Calculated properties

With r2SCAN+U, we obtain for InO₈PuSc₂ (Cmmm) a volume of the unit cell of 305.8 Å³ and a number of formula units Z of 2.
With DFT-PBEsol, we obtain for aluminum orthoniobate (AlNbO₄) (P2₁) a volume of the unit cell (12 atoms) of 117.3 Å³.
With hybrid DFT (HSE06), we obtain for CdMgSTe₄Zn₃ (Cm) a volume of the unit cell of 580.8 Å³ and a number of formula units Z of 2.
Calculations on AlLaSn (I4₁md) with DFT (r2SCAN) yield a volume of the unit cell (Z = 4) of 324.2 Å³.
Calculations on AlAsGaP (R3m) with DFT-PBEsol yield a volume of the unit cell (hexagonal axes) of 257.9 Å³ and a number of formula units Z of 3.
With DFT-PBEsol, we obtain for AsP (R3m) a volume of the unit cell (hexagonal axes, 6 atoms) of 109.9 Å³.
With DFT (r2SCAN), we obtain for Ga₂GeMgN₄ (I4̄2m) a volume of the unit cell of 184.5 Å³ and a number of atoms in the cell of 16.
Calculations on Ag₂F₆NiPd (R3̄) with r2SCAN+U yield a volume of the unit cell (hexagonal axes) of 390.9 Å³, a number of atoms in the cell of 30 and a volume per atom of 13.03 Å³.